DFT results

r²SCAN+rVV10 with HSE06 band edges gives the H interstitial in Ta₃SBr₇ (Cm) (in the growth that favours it most) a formation energy with Fermi level at valence band top (charge +1) of 0.87 eV, a formation energy with Fermi level at valence band top (charge 0) of 1.28 eV and a formation energy with Fermi level at valence band top (charge -1) of 2.54 eV.
r²SCAN+rVV10 with HSE06 band edges gives Dy at the La position in La₄N₂Se₃ (C2/c) (site 8f at 0.16 0.42 0.57, in the growth that favours it most) (remark: further charges may be stable) a formation energy with Fermi level at valence band top (charge +4) of -1.43 eV, a formation energy with Fermi level at valence band top (charge +3) of -0.96 eV, a formation energy with Fermi level at valence band top (charge +2) of 0.03 eV and a formation energy with Fermi level at valence band top (charge 0) of 0.41 eV.
r²SCAN with HSE06 band edges predicts that F on O's site in Ba4Nb2TeO12 (R3m) (site 9b at 0.17 0.83 0.5, in the growth that favours it most) (remark: further charges may be stable) has a formation energy with Fermi level at valence band top (charge +1) of -1.74 eV.
r²SCAN+rVV10 with HSE06 band edges predicts that Dy at the Sr position in BiZnSr₂P (P2₁/m) (site 2e at 0.23 0.25 0.97, in the growth that favours it most) has a formation energy with Fermi level at valence band top (charge +1) of 0.79 eV and a formation energy with Fermi level at valence band top (charge 0) of 1.45 eV.
r²SCAN+rVV10 with HSE06 band edges predicts that C at the As position in AlSr₃As₃ (Cmce) (site 8f at 0 0.21 0.4, in the growth that favours it most) has a formation energy with Fermi level at valence band top (charge +2) of 2.15 eV, a formation energy with Fermi level at valence band top (charge +1) of 2.24 eV, a formation energy with Fermi level at valence band top (charge 0) of 2.12 eV and a formation energy with Fermi level at valence band top (charge -1) of 2.56 eV.
r²SCAN with HSE06 band edges predicts that the H interstitial in ZnMg₂O₃ (Cmc2₁) (in the growth that favours it most) has a formation energy with Fermi level at valence band top (charge +1) of -1.24 eV and a formation energy with Fermi level at valence band top (charge -1) of 6.37 eV.
r²SCAN+rVV10 with HSE06 band edges predicts that a S antisite on the Ge site in ordered GeSe₀.₇₅S₀.₂₅ (P1̄) (site 2i at 0.24 0.87 0.38, in the growth that favours it most) has a formation energy with Fermi level at valence band top (charge +2) of 2.51 eV, a formation energy with Fermi level at valence band top (charge +1) of 2.39 eV, a formation energy with Fermi level at valence band top (charge 0) of 2.02 eV, a formation energy with Fermi level at valence band top (charge -1) of 3.04 eV and a formation energy with Fermi level at valence band top (charge -2) of 3.24 eV.
r²SCAN with HSE06 band edges gives Sr on Mg's site in SrMg2S3 (P-3m1) (in the growth that favours it most) a formation energy with Fermi level at valence band top (charge +1) of 0.28 eV and a formation energy with Fermi level at valence band top (charge 0) of 0.45 eV.